Calculated properties

[PBEsol] hexagonal ScLuLa2O6(11-20) surface in P-6m2, 3.8 Å slab: specific surface energy = 0.96 J/m²
[r²SCAN] tetragonal Sn2InY2 in P4/mbm (remark: elastically unstable): mass per unit volume = 6.53 g/cm^3
[SCAN] chalcopyrite ZnGeP2 in I-42d, -1% biaxial strain in the (001) plane: energy difference ΔE with respect to the unstrained lattice = 2.020 meV atom⁻¹, avg. in-plane stress (+ = tension) = -1.590 GPa
[N12] rhombohedral AgAuCl6 in R-3, -1.5% (0001) biaxial strain (remark: without LO-TO splitting): top zone-centre optical mode = 298 cm-1
[r²SCAN+rVV10] GeSb6Te10 in R-3m: cohesive energy (E_coh) = 2.82 eV per atom, mass per unit volume = 6.34 g/cm^3, spin-orbit-corrected formation energy per atom = -0.114 eV per atom [experiment: density 6.512 g/cm³ (trigonal, X-ray density), formation enthalpy -191.51 kJ/mol (layered tetradymite-like, 298 K, silver-saturated, extrapolated from 455-505 K, EMF of galvanic cells)]
[r²SCAN+U] tetragonal NbFeMg30O32 in P4/mmm: mass per unit volume = 3.82 g/cm^3, energy relative to competing phases = 70 meV atom⁻¹
[PBE+U] Tl2Co2Ga2O9 in Pbam: formation energy per atom = -1.44 eV per atom
[r²SCAN] monoclinic Au8MnMg2 in C2/m: density of states at the Fermi energy = 0.26 per eV per atom
[an optimally tuned hybrid (PBE-based, with a spin-orbit correction)] orthorhombic SnK2Te3 in Cmce: calculated smallest vertical gap minus fundamental gap at the optimally tuned hybrid level = 0.00 eV
[r²SCAN] monoclinic Pd3FeMn in C2/m: closest Fe–Fe contact distance = 2.46 Å, d_NN(Mn–Pd) = 2.63 Å
[r²SCAN] cubic WV6Si in Pm-3: N(E_F) including spin-orbit coupling = 0.59 per eV per atom, cohesive energy with SOC = 5.23 eV per atom
[r²SCAN+U] triclinic FeCuP2O7 in P1: formation energy per atom = -2.05 eV per atom